Calculated properties

Within DFT (r2SCAN), orthorhombic Al6Rh5Mg [Immm, no. 71] is found to have a rhodium 4d density of states at the Fermi energy per eV per rhodium atom of 0.40 and an aluminum 3p density of states at the Fermi energy per eV per aluminum atom of 0.18.
orthorhombic CoMn [Pmma, no. 51] (under an applied pressure of 4 GPa) was studied in hybrid DFT (HSE06), where its frequency of the lowest Γ-point optical mode (negative values denote imaginary frequencies) equals 164.7 cm-1.
rhombohedral CoZnAc2O6 [R-3, no. 148] was studied in r²SCAN+U, where its distance to the convex hull equals 0.0 meV per atom, its ρ equals 9.25 g cm⁻³ and its formation energy E_f calculated with spin–orbit coupling (SOC) equals -2.593 eV atom⁻¹.
Within DFT (r2SCAN), rhombohedral SnSc3Ag3Se8 [R-3m, no. 166] is found to have a DOS(EF) of 0.029 per eV per atom.
Sc3Au9Zn2 [Immm] was studied in DFT (r2SCAN), where its scandium 3d density of states at the Fermi energy per eV per scandium atom equals 0.95, its gold 5d density of states at the Fermi energy per eV per gold atom equals 0.074 and its zinc 3d density of states at the Fermi energy per eV per zinc atom equals 0.007.
Within hybrid DFT (HSE06), tetragonal HfBa2Se4 [I4/mmm, no. 139] ((001) in-plane biaxial strain of +0.5%) is found to have an average volume per atom of 31 Å³/atom.
V substituting for Ni in Ni2In3 [P-3m1] (1 in 12) was studied in DFT (PBEsol), where its substitution energy equals 1.6 eV.
tetragonal Ir6RuHf [P4/mmm, no. 123] was studied in DFT (r2SCAN), where its hafnium 5d density of states at the Fermi energy per eV per hafnium atom equals 0.32, its ruthenium 4d density of states at the Fermi energy per eV per ruthenium atom equals 1.65 and its iridium 5d density of states at the Fermi energy per eV per iridium atom equals 0.62.
orthorhombic InNb2Ta [Cmmm, no. 65] was studied in DFT (r2SCAN), where its ΔEf equals 0.0 eV atom⁻¹.
tetragonal CoRhZr4 [I422, no. 97] was studied in DFT (PBEsol), where its average volume per atom equals 18 Å³/atom.
Within r²SCAN+rVV10, monoclinic SnHgS3 [P21/m, no. 11] is found to have a K0 of 43 GPa.
Within r²SCAN + SOC, tetragonal HgK2GeTe4 [I-42m, no. 121] is found to have a r2SCAN band gap with spin-orbit coupling of 0.36 eV.